Simulation summary

Crystal, Space group, Functional, Result
In2Ni4Sr, I4/mcm, DFT (r2SCAN), E_hull 80 meV per atom; cohesive energy 3.79 eV/atom; DOS at EF 0.60 per eV per atom; γ_bare 9.94 mJ/(mol K²); crystallographic density Dx 7.47 g/cc
AuPtCa, Imma, DFT (r2SCAN), E_hull 49 meV per atom; cohesive energy 4.57 eV/atom; DOS at EF 0.29 per eV per atom; γ_bare 2.01 mJ/(mol K²); crystallographic density Dx 12.11 g/cc; formation energy per atom including spin-orbit coupling -0.842 eV/atom
Cd2LiCs3F9, P-3m1, DFT (r2SCAN), E_hull 33 meV per atom; cohesive energy 3.53 eV/atom; DOS at EF 0.21 per eV per atom; γ_bare 7.7 mJ/(mol K²); crystallographic density Dx 5.27 g/cc
PdEuSb, Pnma, DFT (r2SCAN), E_hull 0.0 meV per atom; cohesive energy 4.01 eV/atom; DOS at EF 0.82 per eV per atom; γ_bare 5.79 mJ/(mol K²); crystallographic density Dx 8.85 g/cc; formation energy per atom including spin-orbit coupling -1.071 eV/atom
Pd9CoTi2, P4/mmm, DFT (r2SCAN), E_hull 27 meV per atom; cohesive energy 4.70 eV/atom; DOS at EF 0.59 per eV per atom; γ_bare 16.7 mJ/(mol K²); crystallographic density Dx 10.52 g/cc
Sn2IrSr2, C2/m, DFT (r2SCAN), E_hull 29 meV per atom; cohesive energy 4.10 eV/atom; DOS at EF 0.58 per eV per atom; γ_bare 6.90 mJ/(mol K²); crystallographic density Dx 7.02 g/cc; formation energy per atom including spin-orbit coupling -0.644 eV/atom
TiTa5Mo4, P4/mmm, DFT (r2SCAN), E_hull 31 meV per atom; cohesive energy 6.84 eV/atom; DOS at EF 0.92 per eV per atom; γ_bare 21.6 mJ/(mol K²); crystallographic density Dx 13.18 g/cc; formation energy per atom including spin-orbit coupling -0.144 eV/atom
Y5NS4, I4/mmm, DFT (r2SCAN), E_hull 68 meV per atom; cohesive energy 5.86 eV/atom; DOS at EF 0.33 per eV per atom; γ_bare 7.9 mJ/(mol K²); crystallographic density Dx 4.88 g/cc
Np3Cs7O6Cl12, I-43d, r2SCAN+rVV10, E_hull 0.0 meV per atom; cohesive energy 4.43 eV/atom; DOS at EF 0.54 per eV per atom; γ_bare 35.8 mJ/(mol K²); crystallographic density Dx 4.36 g/cc
ordered Zr0.5Ti0.5SiSe, P4mm, DFT (r2SCAN), E_hull 13 meV per atom; cohesive energy 5.19 eV/atom; DOS at EF 0.13 per eV per atom; γ_bare 0.90 mJ/(mol K²); crystallographic density Dx 5.40 g/cc
LaYAs, I4/mmm, r2SCAN+rVV10, E_hull 92 meV per atom; cohesive energy 5.01 eV/atom; DOS at EF 0.69 per eV per atom; γ_bare 4.92 mJ/(mol K²); crystallographic density Dx 6.53 g/cc
Hf2Sc3N4, C2/m, DFT (r2SCAN), E_hull 76 meV per atom; cohesive energy 6.75 eV/atom; DOS at EF 0.31 per eV per atom; γ_bare 6.57 mJ/(mol K²); crystallographic density Dx 7.89 g/cc; formation energy per atom including spin-orbit coupling -1.869 eV/atom